Compound & Space group & Method & Result \\
\hline
In$_2$GaNSb$_2$ & Imm2, No. 44 & PBE & unit cell volume (12 atoms) 297.5 Å³; volume per atom 24.79 Å³ \\
Ca$_4$BiAs & I4mm, No. 107 & PBE & unit cell volume 369.1 Å³; number of atoms in the cell 12 \\
Cs$_3$TlW$_2$S$_8$ & P$\bar{3}$m1, No. 164 & r2SCAN+rVV10 & unit cell volume 461.4 Å³; number of formula units Z 1 \\
D022-MgAl$_3$ & - & r2SCAN & unit cell volume (Z = 2) 138.1 Å³ \\
chalcopyrite AgAlS$_2$ & I$\bar{4}$2d, No. 122 & r2SCANh & unit cell volume 339.5 Å³; number of formula units Z 4; volume per atom 21.22 Å³ \\
CsHg$_2$PuBr$_8$ & P$\bar{1}$, No. 2 & r2SCAN+rVV10 & unit cell volume (12 atoms) 429.1 Å³ \\
Zn4SSeTe2 & P3m1 & PET-OMat-S (machine-learned potential) & unit cell volume 205.5 Å³; number of formula units Z 1 \\
Ti$_2$V$_2$W$_3$ & R$\bar{3}$m, No. 166 & r2SCAN & unit cell volume (hexagonal axes, 21 atoms) 319.8 Å³ \\
Cs$_2$LiCrF$_6$ & P$\bar{3}$m1, No. 164 & PBEsol & unit cell volume (10 atoms) 166.7 Å³; volume per atom 16.67 Å³ \\
La6As2Te3Se & C2/m & r2SCAN+rVV10 & unit cell volume 751.4 Å³; number of atoms in the cell 24 \\
FeCo$_3$Ni$_3$ & P6$_3$/m, No. 176 & r2SCAN & unit cell volume (14 atoms) 149.9 Å³; volume per atom 10.71 Å³ \\
Cd5SnS5Te & P3m1 & optB88-vdW & unit cell volume (12 atoms) 283.1 Å³ \\
Na$_8$Al$_3$InPb$_4$ & P$\bar{6}$m2, No. 187 & PET-MAD-S 1.6 (machine-learned potential) & unit cell volume 450.9 Å³; number of formula units Z 1 \\
ordered CoGa$_{0.5}$Al$_{0.5}$ & Fm$\bar{3}$m, No. 225 & r2SCAN & unit cell volume (16 atoms) 184.0 Å³ \\
Co$_2$O(AsO$_4$) & C2/c, No. 15 & r2SCAN+U & unit cell volume (32 atoms) 364.8 Å³ \\
In$_3$Sb$_5$O$_{12}$ & I$\bar{4}$3m, No. 217 & r2SCAN & unit cell volume 1185 Å³; number of atoms in the cell 80; volume per atom 14.81 Å³ \\
Cu$_3$F$_2$Br$_4$ & I4/mmm, No. 139 & LDA & unit cell volume (Z = 2) 382.5 Å³ \\
KFeTe$_2$ & I$\bar{4}$m2, No. 119 & r2SCAN+rVV10 & unit cell volume (8 atoms) 250.3 Å³; volume per atom 31.29 Å³ \\
Tl$_4$FeF$_6$ & P4/mnc, No. 128 & r2SCAN+U & unit cell volume (22 atoms) 440.4 Å³ \\
Fr3AlCl6 & R-3c & r2SCAN+rVV10 & unit cell volume (hexagonal axes) 2203 Å³; number of formula units Z 6 \\
ZrHf3C4 & R-3m & PET-MAD-S 1.6 (machine-learned potential) & unit cell volume (hexagonal axes) 304.0 Å³; number of formula units Z 3 \\
Sc2GeP & R-3m & r2SCAN & unit cell volume (hexagonal axes) 237.2 Å³; number of atoms in the cell 12; volume per atom 19.77 Å³ \\
Mn3PdPt2Ni6 & C2/m & r2SCAN+rVV10 & unit cell volume 297.1 Å³; number of atoms in the cell 24 \\
Ga3AlN2Sb2 & R3m & r2SCAN+rVV10 & unit cell volume (hexagonal axes) 454.3 Å³; number of atoms in the cell 24 \\